Computed values

| Formula | Space group | Theory | Result |
|---|---|---|---|
| rocksalt GaN | Fm-3m | SevenNet-0 (machine-learned potential) | volume of the conventional unit cell (8 atoms) 78.27 Å³; volume per atom 9.784 Å³ |
| alpha-MoSi2 | I4/mmm | LDA | volume of the conventional unit cell 78.50 Å³; number of formula units Z 2; volume per atom 13.08 Å³ |
| CuAlSe2 | Pmn21 | WC | volume of the conventional unit cell (Z = 2) 176.2 Å³ |
| GaAl3Rb4O8 | P-4m2 | PBEsol | volume of the conventional unit cell 267.5 Å³; number of formula units Z 1 |
| MgIrNiGa | I-4m2 | PET-OMat-S (machine-learned potential) | volume of the conventional unit cell 110.6 Å³; number of atoms in the cell 8; volume per atom 13.82 Å³ |
| TiNi2Zr | Fm-3m | r2SCAN | volume of the conventional unit cell 237.7 Å³; number of atoms in the cell 16; volume per atom 14.86 Å³ |
| InYOSe2 | P4/nmm | SevenNet-l3i5 (machine-learned potential) | volume of the conventional unit cell 217.1 Å³; number of atoms in the cell 10 |
| ZnCd3S2Te2 | R3m | HSE06 | volume of the conventional unit cell (hexagonal axes) 687.4 Å³; number of formula units Z 3 |
| Sn2PSe2 | R-3m | rev-vdW-DF2 | volume of the conventional unit cell (hexagonal axes) 367.9 Å³; number of atoms in the cell 15 |
| σ-Ta2Al | P42/mnm | r2SCAN | volume of the conventional unit cell 509.7 Å³; number of atoms in the cell 30 |
| SnGeS2Se2 | P-3m1 | PBE+D3(BJ) | volume of the conventional unit cell 134.9 Å³; number of atoms in the cell 6; volume per atom 22.48 Å³ |
| BN | P-6m2 | LDA | volume of the conventional unit cell 34.00 Å³; number of atoms in the cell 4; volume per atom 8.499 Å³ |